First-principles data

compound	symmetry	method	interband ε2 (0.5 eV)	interband ε2 (0.75 eV)	interband ε2 (1 eV)	interband ε2 (1.25 eV)	interband ε2 (1.5 eV)	interband ε2 (2 eV)
ZrVSn	I4/mmm	r²SCAN	24	29	30	24	21	21